{"formula": "amorphous zirconium titanium oxide (Zr0.53Ti0.47O2)", "xc": "r2SCAN+rVV10", "remark": "a learned potential made the glass", "Cahill-Pohl minimum thermal conductivity at 300 K [W/(m K)]": 1.1, "Cahill–Pohl κ_min in the high-temperature limit [W/(m K)]": 1.3, "longitudinal sound velocity [km s⁻¹]": 6.24, "transverse acoustic velocity [km s⁻¹]": 3.24}
{"formula": "RaV2(P2O7)2", "sg": "P-1", "xc": "r2SCAN+U", "computed E_g [eV]": 1.54}
{"formula": "TiWB2", "sg": "Amm2", "xc": "RPA on RPBE's orbitals, for r2SCAN's lowest face", "RPA surface energy [J/m^2]": 3.57}
{"formula": "La3RhCu", "sg": "P21/c", "xc": "r²SCAN", "volume per atom [A^3/atom]": 28.0}
{"formula": "Ba2ScIrO6", "sg": "Fm-3m", "case": "at 600 kelvin", "xc": "r²SCAN", "frequency at which the normalised accumulated lattice thermal conductivity for 100 nm crystallites reaches 50% [cm⁻¹]": 82, "frequency at which the normalised accumulated lattice thermal conductivity for 100 nm crystallites reaches 90% [cm⁻¹]": 278}
{"formula": "W2Si", "sg": "I4/mcm", "xc": "HSE06", "lowest q = 0 optical phonon frequency ν_opt (minus sign if imaginary) [cm⁻¹]": 104.3}
{"formula": "Ba2CN2BrI", "sg": "Cm", "xc": "PBEsol", "total (electronic + ionic) dielectric constant": 9.5}
{"formula": "BaPdWO6", "sg": "P312", "case": "at 300 kelvin", "xc": "r²SCAN", "lattice heat conductivity [W/(m K)]": 3.8, "lattice thermal conductivity without isotope scattering [W/(m K)]": 3.8, "lattice thermal conductivity κ_L for 100 nm grains [W/(m K)]": 2.9, "thermal diffusivity of the lattice [mm²/s]": 1.8, "isochoric volumetric heat capacity [MJ/(m³ K)]": 2.08, "C_v-weighted anharmonic phonon linewidth as % of frequency": 1.6}
{"formula": "tetragonal Nb3Si", "xc": "PBEsol", "a-axis plasma energy [eV]": 2.1, "c-axis plasma frequency [eV]": 2.1}
{"formula": "FeNi", "sg": "I41/amd", "xc": "r²SCAN", "distance between the nearest iron and nickel atoms [Å]": 2.48}
{"formula": "CaAg2In5", "sg": "Immm", "xc": "r²SCAN", "remark": "metallic, and in good metals electrons carry most of the heat", "B/G": 2.87, "compressional wave velocity [km s⁻¹]": 3.34, "S-wave velocity V_S [km s⁻¹]": 1.63, "average sound velocity [km s⁻¹]": 1.83, "θ_D [K]": 188, "amorphous limit of the lattice thermal conductivity [W/(m K)]": 0.44}
{"formula": "AgGa3Cr8Se16", "sg": "P-4m2", "xc": "r²SCAN", "Bader partial charge averaged over Ag sites [e]": 0.35, "Bader partial charge averaged over Ga sites [e]": 1.02, "Bader partial charge averaged over Cr sites [e]": 1.25, "Bader partial charge averaged over Se sites [e]": -0.84}
{"formula": "cubic Pr2O3", "xc": "r²SCAN", "bulk modulus B [GPa]": 128}
{"formula": "Rb2ThF6", "sg": "P-62m", "case": "interstitial F (F_{i})", "xc": "DD-RSH-CAM", "(1+/0) thermodynamic transition level above the valence band edge [eV]": 2.49, "(1+/0) thermodynamic transition level below the conduction band edge [eV]": 10.17, "(0/1-) thermodynamic transition level above the valence band edge [eV]": 4.89, "(0/1-) thermodynamic transition level below the conduction band edge [eV]": 7.78}
{"formula": "NbRhIr4", "sg": "Cmmm", "xc": "r²SCAN", "average volume of niobium atoms by Bader partitioning [Å^3]": 11.1, "average volume of rhodium atoms by Bader partitioning [Å^3]": 14.1, "average volume of iridium atoms by Bader partitioning [Å^3]": 15.6}
{"formula": "MgCdZnO3", "sg": "P3m1", "case": "10 GPa", "xc": "PBEsol", "lowest q = 0 optical phonon frequency ν_opt (minus sign if imaginary) [cm⁻¹]": 27.19}
{"formula": "Ti3V2Mo3", "sg": "Immm", "xc": "r²SCAN", "formation energy from the elements [eV/atom]": -0.04}
{"formula": "CsGaS3(110) surface", "sg": "P21/c", "xc": "r²SCAN", "surface energy γ [J/m^2]": 0.11}
{"formula": "O3-NaScO2", "xc": "HSE06", "ε_∞": 3.35, "index of refraction": 1.83, "birefringence Δn": 0.213, "optical reflectivity at photon energies below E_g": 0.086, "electronic dipole polarizability [Å³ per formula unit]": 4.88}
{"formula": "Ba3Fe2InO8", "sg": "P-3m1", "xc": "r2SCAN+U", "Fe-site V_zz [×10²¹ V/m²]": -6.36, "iron electric field gradient (EFG) asymmetry parameter": 0.40, "In-site V_zz [×10²¹ V/m²]": -3.07, "indium electric field gradient (EFG) asymmetry parameter": 0.13, "magnitude of the In quadrupole coupling constant [MHz]": 57.3, "frequency of the uppermost In NQR line [MHz]": 9.53}
{"formula": "MnC6H2O4N2·2H2O", "sg": "P-1", "xc": "r2SCAN+rVV10", "stiffness coefficient c11 [GPa]": 70.5, "stiffness coefficient c12 [GPa]": 25.2, "stiffness coefficient c13 [GPa]": 47.8, "stiffness coefficient c22 [GPa]": 30.8, "stiffness coefficient c23 [GPa]": 25.1, "stiffness coefficient c33 [GPa]": 89.9}
{"formula": "TiFeN", "sg": "P4/nmm", "xc": "PBEsol+SOC", "mean density of states in a window of roughly ±0.2 eV centred on E_F [states/eV per atom]": 0.596, "maximum site-projected spin moment [Bohr magnetons]": 2.313, "largest single-atom μ_orb (magnitude) [Bohr magnetons]": 0.053}
{"formula": "CaTi2O4-type MgAl2O4", "case": "Mg-on-Al antisite (Mg_{Al})", "xc": "DD-RSH-CAM", "remark": "further charges may be stable", "(0/1-) thermodynamic transition level above the valence band edge [eV]": 1.98, "(0/1-) thermodynamic transition level below the conduction band edge [eV]": 7.11}
{"formula": "Ti5Fe4Cu", "sg": "P4/mmm", "xc": "r²SCAN", "interband contribution to ε_2 at 0.5 eV": 56, "interband contribution to ε_2 at 0.75 eV": 37, "interband contribution to ε_2 at 1 eV": 28, "interband contribution to ε_2 at 1.25 eV": 25, "interband contribution to ε_2 at 1.5 eV": 21, "interband contribution to ε_2 at 2 eV": 25}
{"formula": "ZrS3 on TeO2", "xc": "r2SCAN+rVV10 with HSE06 band edges", "conduction band step from the bottom layer to the top layer [eV]": -1.68}
{"formula": "inverse perovskite Ba3PbO", "xc": "r2SCAN+rVV10", "stiffness coefficient c11 [GPa]": 77.4, "stiffness coefficient c12 [GPa]": 22.9, "stiffness coefficient c44 [GPa]": 29.3}
{"formula": "TaMo2C", "sg": "P63/mmc", "xc": "MACE-MPA-0 (machine-learned potential)", "remark": "without LO-TO splitting", "highest phonon wavenumber at q = 0 (without LO–TO splitting) [cm⁻¹]": 494}
{"formula": "BaSnS3", "sg": "Pnma", "case": "interstitial S (S_{i})", "xc": "r2SCAN+rVV10 with HSE06 band edges", "unpaired-spin count for q = +2": 0.00, "unpaired-spin count for q = +1": 1, "unpaired-spin count for q = 0": 0.00}
{"formula": "Sr3In4Ge4", "sg": "Immm", "xc": "r²SCAN", "remark": "elastically unstable", "stiffness coefficient c44 [GPa]": -0.6, "stiffness coefficient c55 [GPa]": 6.0, "stiffness coefficient c66 [GPa]": 19.3}
{"formula": "Y3Ag4Al4", "sg": "Immm", "xc": "r²SCAN", "width of the photon-energy range with hyperbolic dispersion [eV]": 0.00, "average interband dielectric loss factor ε″ over the 800–2500 nm band": 35}
{"formula": "Y6SiTe3S2", "sg": "C2/m", "xc": "PBEsol", "mean density of states in a window of roughly ±0.4 eV centred on E_F [states/eV per atom]": 0.375, "polycrystalline shear modulus in the Voigt-Reuss-Hill approximation [GPa]": 45.90, "Hill Young's modulus E_H [GPa]": 114.7, "ν_H": 0.250, "speed of sound (longitudinal, polycrystalline) [km s⁻¹]": 4.942, "polycrystalline transverse sound velocity [km s⁻¹]": 2.855}
{"formula": "InAlP2", "sg": "I-42d", "case": "O on P's site", "xc": "r2SCAN with HSE06 band edges", "(1+/1-) thermodynamic transition level above the valence band edge [eV]": 1.24, "(1+/1-) thermodynamic transition level below the conduction band edge [eV]": 1.11}